Calculated properties

crystal, symmetry, theory, spin Hall conductivity in r2SCAN [ħ/e S/cm], spin Hall conductivity in r2SCAN with the spin along its own flow [ħ/e S/cm]
PtW, Pmma, "r2SCAN, intrinsic part, bands filled at 300 K", 90, 111